Task: estimate the r2SCAN with the gap of HSE06, with independent particles result for KSbB2O6 (space group Cc).
Answer: largest principal value of the long-wavelength refractive index n_∞ 1.70 and oscillator energy in the single-oscillator model of refractive index dispersion 11.7 eV